Computed values

When Be<sub>2</sub>CaN<sub>2</sub> (I4/mcm, #140) is calculated with DFT (r2SCAN), the E<sub>f</sub> is -1.27 eV per atom.

We ran DFT (r2SCAN) on Ni<sub>6</sub>NbTe<sub>2</sub> (I4mm, #107) and found that its E<sub>f</sub> is -0.18 eV per atom.

When BiAg<sub>2</sub>Na (P6/mmm, #191) is calculated with DFT (r2SCAN), the E<sub>f</sub> is 0.05 eV per atom.

When SrAl2Si2 (P-3m1) is calculated with DFT (r2SCAN), the E<sub>f</sub> is -0.36 eV per atom.

We ran DFT (r2SCAN) on MgAg<sub>2</sub>F<sub>8</sub> (C2/m, #12) and found that its E<sub>f</sub> is -1.88 eV per atom.

We ran DFT (r2SCAN) on RbGeCl<sub>3</sub> (R3c, #161) and found that its E<sub>f</sub> is -1.49 eV per atom.

When PdNb<sub>2</sub> (Fmmm, #69) is calculated with DFT (PBEsol), the E<sub>f</sub> is -0.25 eV per atom.

We ran DFT (r2SCAN) on Pd<sub>5</sub>RaP<sub>3</sub> (Cmcm, #63) and found that its E<sub>f</sub> is -0.69 eV per atom.

When Ti<sub>4</sub>Pb<sub>3</sub>SrO<sub>12</sub> (I4mm, #107) is calculated with hybrid DFT (HSE06), the E<sub>f</sub> is -2.60 eV per atom.

We ran DFT (LDA) on NiRhRu<sub>2</sub> (P3m1, #156) and found that its E<sub>f</sub> is 0.05 eV per atom.

When CoO<sub>2</sub>H (Pmn2<sub>1</sub>, #31) (nonmagnetic calculation) is calculated with r²SCAN+U, the E<sub>f</sub> is -1.17 eV per atom.

When Al<sub>3</sub>As<sub>2</sub>Sb (I-4m2, #119) is calculated with rSCAN (remark: doubtful: it includes the strain energy of another functional's geometry), the E<sub>f</sub> is -0.48 eV per atom.